DFT results

DFT-r2SCAN run on K₄HClBr₂ in #10, +0.75% biaxial strain parallel to (001) finished: longest distance from Cl to its first shell of neighbours = 3.136 Å, strain normal to the (001) plane = -0.713 %